Calculated properties

[SevenNet-l3i5 (machine-learned potential)] LiAgAsCl6 [C2]: minimum optical phonon frequency ω_min at the Γ point (imaginary modes negative) = 38.95 cm^-1
[r2SCAN+D3(BJ)] IrLaH₆ [R3̄m], under biaxial strain of -2.4% in the (112̄0) plane: minimum optical phonon frequency ω_min at the Γ point (imaginary modes negative) = 82.69 cm^-1, average ε∞ = 6.414, n∞ (orientational average) = 2.533
[HSE06+D3(BJ)] PtTe [R3̄m], +1.6% biaxial strain parallel to (0001), zero out-of-plane strain: minimum optical phonon frequency ω_min at the Γ point (imaginary modes negative) = 93.02 cm^-1
[PET-MAD-S 1.6 (machine-learned potential)] PtMgSrGe₂ [I4̄m2], under biaxial strain of +1.5% in the (001) plane: minimum optical phonon frequency ω_min at the Γ point (imaginary modes negative) = 54.11 cm^-1
[PBEsol] Zn₈Mo [I4/mmm]: minimum optical phonon frequency ω_min at the Γ point (imaginary modes negative) = 87.53 cm^-1
[PBEsol] alpha-rhombohedral B, under biaxial strain of +2.4% in the (0001) plane: minimum optical phonon frequency ω_min at the Γ point (imaginary modes negative) = 482.8 cm^-1, average ε∞ = 9.443, n∞ (orientational average) = 3.073, optical birefringence (extraordinary minus ordinary) = -0.446 [observed: unstrained B (beta-rhombohedral, R-3m): electronic permittivity = 8.4 (polycrystal, short-wavelength side of the 21 um absorption band); unstrained B (phase not stated): refractive index = 3.2 (at 1000 nm)]
[r2SCAN] ordered Mg₀.₂Zn₀.₈S₀.₆Te₀.₄ [I4̄m2]: minimum optical phonon frequency ω_min at the Γ point (imaginary modes negative) = 39.76 cm^-1, average lattice thermal conductivity at 300 K = 7.119 W m-1 K-1, κph(300 K) perpendicular to the c axis = 8.729 W m-1 K-1, Tr(κL)/3 at 300 K with zero isotopic mass variance = 7.309 W m-1 K-1
[MACE-MPA-0 (machine-learned potential)] Mo₈Ta [I4/mmm]: minimum optical phonon frequency ω_min at the Γ point (imaginary modes negative) = 125.8 cm^-1
[r2SCAN] Cs2TiSe3 [Cmcm], +2% biaxial strain in the (010) plane, other dimensions held: minimum optical phonon frequency ω_min at the Γ point (imaginary modes negative) = 30.00 cm^-1
[HSE06] Cu3Au-type Mn₃Ge, under biaxial strain of -2% in the (001) plane (remark: doubtful): minimum optical phonon frequency ω_min at the Γ point (imaginary modes negative) = 148.6 cm^-1
[PBEsol] Cs3AsO4 [P63]: minimum optical phonon frequency ω_min at the Γ point (imaginary modes negative) = 29.65 cm^-1, average ε∞ = 2.498, n∞ (orientational average) = 1.581, optical birefringence (extraordinary minus ordinary) = 0.017
[GFN1-xTB (tight binding)] laitakarite (Bi₄Se₂S), at 3 gigapascals: minimum optical phonon frequency ω_min at the Γ point (imaginary modes negative) = 37.32 cm^-1
[HSE06] AlBaSr₂ [P4mm], constrained to the Sr₂CaAl lattice: minimum optical phonon frequency ω_min at the Γ point (imaginary modes negative) = 56.45 cm^-1
[PBEsol] BiLiTe₂ [R3̄m]: minimum optical phonon frequency ω_min at the Γ point (imaginary modes negative) = 65.90 cm^-1
[MACE-MPA-0 (machine-learned potential)] Hg₂Cd₃MgTe₆ [P3m1], +2.4% uniaxial deformation along [11̄00]: minimum optical phonon frequency ω_min at the Γ point (imaginary modes negative) = 16.63 cm^-1
[HSE06] ordered CaAuP₀.₅Sb₀.₅ [P3m1], at 2 gigapascals: minimum optical phonon frequency ω_min at the Γ point (imaginary modes negative) = 52.79 cm^-1
[MACE-MPA-0 (machine-learned potential)] CdPdMgBa [R3m]: minimum optical phonon frequency ω_min at the Γ point (imaginary modes negative) = 58.51 cm^-1
[PET-OMat-S+D3(BJ) (machine-learned potential)] Cl [Cmce]: minimum optical phonon frequency ω_min at the Γ point (imaginary modes negative) = 33.53 cm^-1
[HSE06] TiNbGa6 [P4/mmm]: minimum optical phonon frequency ω_min at the Γ point (imaginary modes negative) = 91.70 cm^-1
[r2SCAN+D4] Cu₂SrO₂ [I4₁/amd], -2% uniaxial deformation along [001]: minimum optical phonon frequency ω_min at the Γ point (imaginary modes negative) = 55.48 cm^-1, average ε∞ = 5.610, n∞ (orientational average) = 2.369, optical birefringence (extraordinary minus ordinary) = -0.050
[MACE-MPA-0 (machine-learned potential)] MgHg3RhNi [C2/m], at 4 GPa: minimum optical phonon frequency ω_min at the Γ point (imaginary modes negative) = 13.90 cm^-1
[PET-MAD-S 1.6 (machine-learned potential)] ordered Ga₀.₂Al₀.₈As [Cm]: minimum optical phonon frequency ω_min at the Γ point (imaginary modes negative) = 78.48 cm^-1
[PBEsol] Rh₃Nb₂Mg [P4/mmm]: minimum optical phonon frequency ω_min at the Γ point (imaginary modes negative) = 85.99 cm^-1
[HSE06] Ca₂NH [P3̄m1]: minimum optical phonon frequency ω_min at the Γ point (imaginary modes negative) = 144.2 cm^-1
[EAM (force field)] B19 PtTi, +2% biaxial strain parallel to (001), zero out-of-plane strain: minimum optical phonon frequency ω_min at the Γ point (imaginary modes negative) = 41.58 cm^-1
[PET-OMat-S (machine-learned potential)] CuAgNi₄ [Amm2]: minimum optical phonon frequency ω_min at the Γ point (imaginary modes negative) = 117.3 cm^-1
[r2SCAN] YIn₃Sb₂Se₆ [Cm]: minimum optical phonon frequency ω_min at the Γ point (imaginary modes negative) = 36.97 cm^-1
[MACE-MPA-0 (machine-learned potential)] HfO₂ [Pca2₁]: minimum optical phonon frequency ω_min at the Γ point (imaginary modes negative) = 110.3 cm^-1
[r2SCAN] SnGe₂STe₂ [P3m1], at 2 gigapascals: minimum optical phonon frequency ω_min at the Γ point (imaginary modes negative) = 56.26 cm^-1, average lattice thermal conductivity at 300 K = 1.962 W m-1 K-1, κph(300 K) perpendicular to the c axis = 2.313 W m-1 K-1, lattice thermal conductivity κL along c at 300 K = 1.262 W m-1 K-1, Tr(κL)/3 at 300 K with zero isotopic mass variance = 1.987 W m-1 K-1
[PBEsol] TaCu₃S₂Te₂ [Cmm2], +3% uniaxial deformation along [010]: minimum optical phonon frequency ω_min at the Γ point (imaginary modes negative) = 67.68 cm^-1, average ε∞ = 8.180, n∞ (orientational average) = 2.860
[MACE-MPA-0 (machine-learned potential)] InPdTi [Cmcm]: minimum optical phonon frequency ω_min at the Γ point (imaginary modes negative) = 88.43 cm^-1
[PBEsol] SnSi₅ [I4̄m2]: minimum optical phonon frequency ω_min at the Γ point (imaginary modes negative) = 80.64 cm^-1